Simulation summary

Task: estimate the r²SCAN result for Zr6In2S (Fm-3m).
Answer: shortest Zr–S bond length 2.48 Å and shortest Zr–In bond length 3.29 Å